Simulation summary

Q: What does r²SCAN + spin-orbit coupling give for Cu3VSe4 (P-43m) (remark: The undoped crystal's own electrons and holes change the coefficient by 10 μV/K or more up to 10¹⁸ per cm³ at 900 K, and the second set's often at heavier doping and lower temperature too. Those values hang on the gap, and on giving electrons and holes the same relaxation time. r2SCAN usually makes a gap too narrow. HSE06 gives these bands a gap of 1.69 eV)?
A: The undoped Seebeck coefficient with scattering by density of states (600 K) is 773 μV/K and the undoped Seebeck coefficient with scattering by density of states (900 K) is 542 μV/K.

Task: estimate the HSE06 + spin-orbit coupling result for tetragonal BiCuOS (P4/nmm, #129).
Answer: undoped Seebeck coefficient with scattering by density of states (600 K) -775 μV/K and undoped Seebeck coefficient with scattering by density of states (900 K) -510 μV/K

Task: estimate the r²SCAN + spin-orbit coupling result for monoclinic Cu2Ga2Te3S (C2, #5) (remark: The undoped crystal's own electrons and holes change the coefficient by 10 μV/K or more up to 10¹⁸ per cm³ at 900 K, and the second set's often at heavier doping and lower temperature too. Those values hang on the gap, and on giving electrons and holes the same relaxation time. r2SCAN usually makes a gap too narrow. HSE06 gives these bands a gap of 1.36 eV).
Answer: undoped Seebeck coefficient with scattering by density of states (600 K) -600 μV/K and undoped Seebeck coefficient with scattering by density of states (900 K) -394 μV/K

Task: estimate the HSE06 + spin-orbit coupling result for tetragonal Ca4Bi2O (I4/mmm, #139).
Answer: undoped Seebeck coefficient with scattering by density of states (600 K) -168 μV/K and undoped Seebeck coefficient with scattering by density of states (900 K) -78 μV/K